Calculated properties

ScZrAu$_{4}$ (space group P4/mmm) was studied in r²SCAN, where its Im ε$_{inter}$ at ħω = 0.5 eV equals 13, its Im ε$_{inter}$ at ħω = 0.75 eV equals 12, its Im ε$_{inter}$ at ħω = 1 eV equals 20, its Im ε$_{inter}$ at ħω = 1.25 eV equals 18, its Im ε$_{inter}$ at ħω = 1.5 eV equals 18 and its Im ε$_{inter}$ at ħω = 2 eV equals 22. RbMg$_{4}$Tl$_{5}$ (space group P4/mmm) was studied in r²SCAN, where its Im ε$_{inter}$ at ħω = 0.5 eV equals 131, its Im ε$_{inter}$ at ħω = 0.75 eV equals 75, its Im ε$_{inter}$ at ħω = 1 eV equals 45, its Im ε$_{inter}$ at ħω = 1.25 eV equals 28, its Im ε$_{inter}$ at ħω = 1.5 eV equals 29 and its Im ε$_{inter}$ at ħω = 2 eV equals 7.6.